AuSi2N3 [Cmc21]
functional: DFT (PBEsol)
unit cell volume (24 atoms): 268.3 Å³

BaPtIn3 [P4/nmm]
functional: MACE-MPA-0 (machine-learned potential)
unit cell volume: 277.4 Å³
number of atoms in the cell: 10

Bi2S3 [R-3]
functional: PET-OMat-S (machine-learned potential)
unit cell volume (hexagonal axes, Z = 6): 900.0 Å³

YAl2 (yttrium dialuminide) [Fd-3m]
functional: rev-vdW-DF2
unit cell volume (24 atoms): 482.6 Å³